Computed values

With r2SCAN meta-GGA, we obtain for ThPt3B in P4mm a unit-cell volume of 83.30 Å³ and a number of atoms in the cell of 5.

Calculations on tetragonal LaNiGe2Si in I4mm, #107 with MACE-MPA-0 (machine-learned potential) yield a unit cell volume of 185.4 Å³, a number of atoms in the cell of 10 and a volume per atom of 18.54 Å³.

Calculations on monoclinic Pb3SeOI2 in Cm, #8 with r2SCAN meta-GGA yield a conventional cell volume (Z = 2) of 475.5 Å³.

With PET-OMat-S (machine-learned potential), we obtain for orthorhombic Co3Pt3Ni2 in Fmmm, #69 a unit cell volume of 411.1 Å³, a number of formula units Z of 4 and a volume per atom of 12.85 Å³.

With r2SCAN meta-GGA, we obtain for Ni14CuGe in Amm2 a cell volume (Z = 2) of 343.4 Å³.

With r2SCAN+rVV10, we obtain for Mg2AlNbO6 in Fm-3m a conventional cell volume (40 atoms) of 430.7 Å³ and a volume per atom of 10.77 Å³.

With r2SCANh, we obtain for monoclinic Mg11PtW12O48 in P2, #3 a unit-cell volume (Z = 1) of 787.0 Å³.

With r2SCAN meta-GGA, we obtain for tetragonal Hf3GeSi2O12 in I41/a, #88 a cell volume V of 714.2 Å³, a number of atoms in the cell of 72 and a volume per atom of 9.920 Å³.